Simulation summary

monoclinic Mg2Zn2STe3 (Cm)
functional: DFT-PBEsol
electron effective mass: 0.16 m_e